* Cs4PtAu2 in Pnma: r2SCAN heat of formation -0.26 eV per atom
* La7Fe4C9 in C2/m: r2SCAN largest local spin moment inside an integration sphere 1.59 μ_B
* Li3B7O12 in P-1, hole carriers: r2SCAN with spin–orbit coupling (remark: The holes are so heavy that they may hop rather than move in bands, which the calculation assumes) maximum power factor per unit relaxation time (PF/τ) at room temperature 5.6 ×10¹⁰ W/(m K² s), maximum power factor per unit relaxation time (PF/τ) at 600 K 5.0 ×10¹⁰ W/(m K² s), maximum power factor per unit relaxation time (PF/τ) at 900 K 5.2 ×10¹⁰ W/(m K² s)
* Sn3Si4C3 in Cm: r2SCAN mean Si NN distance 1.998 Å
* Y2ZrRhPt2Zn3 in Amm2: r2SCAN L* value 77, CIELAB red-green coordinate a* 3, CIE 1976 b* coordinate 4, metric chroma C*ab 5
* La3Ni2Zn2Si4 in Immm: r2SCAN atomic volume 19.4 Å3/atom
* CaAgAs in I4/mmm: PET-OMAD-S (machine-learned potential) lowest zone-centre optic mode frequency (negative when imaginary) 75.06 cm⁻¹
* Zr2S in Pnnm: PBEsol magnetic moment 0.00 μ_B/atom